DFT results

C₆H₄Cl₃N (P2₁) was studied in r2SCAN+rVV10, where its mean Bader charge (C) equals 0.15 e, its mean Bader charge (H) equals 0.27 e, its mean Bader charge (N) equals -1.23 e and its mean Bader charge (Cl) equals -0.24 e.
Within DFT (r2SCAN), Fe₂U₃C₅ (I4/mmm) is found to have a mean Bader charge (U) of 1.84 e, a mean Bader charge (Fe) of 0.50 e and a mean Bader charge (C) of -1.30 e.
Tl₃Yb₈ (P1̄) was studied in DFT (r2SCAN), where its mean Bader charge (Yb) equals 0.94 e and its mean Bader charge (Tl) equals -2.50 e.
La6FeIn2 (P-62m) was studied in DFT (r2SCAN), where its mean Bader charge (La) equals 0.87 e, its mean Bader charge (Fe) equals -1.63 e and its mean Bader charge (In) equals -1.80 e.
Within DFT (r2SCAN), Ir₂Mg₂Ge (C2/c) is found to have a mean Bader charge (Mg) of 1.61 e, a mean Bader charge (Ir) of -1.73 e and a mean Bader charge (Ge) of 0.24 e.
Within DFT (r2SCAN), Y6Si2AsS3 (C2/m) is found to have a mean Bader charge (Y) of 1.78 e, a mean Bader charge (Si) of -2.08 e, a mean Bader charge (As) of -1.88 e and a mean Bader charge (S) of -1.55 e.
Within DFT (r2SCAN), ordered Mg₀.₈Cd₀.₂S (I4̄m2) is found to have a mean Bader charge (Mg) of 1.68 e, a mean Bader charge (Cd) of 0.93 e and a mean Bader charge (S) of -1.53 e.
Within DFT (r2SCAN), PdNiHf (Amm2) is found to have a mean Bader charge (Hf) of 1.65 e, a mean Bader charge (Ni) of -0.61 e and a mean Bader charge (Pd) of -1.04 e.